Computed values

Within r2SCAN+rVV10, C11H9AgCl4N2O2 (P21) is found to have a cell volume of 670.5 Å³ and a number of atoms in the cell of 58.

PbB4O7 (Pmn21) was studied in SCAN, where its unit cell volume equals 204.5 Å³ and its number of atoms in the cell equals 24.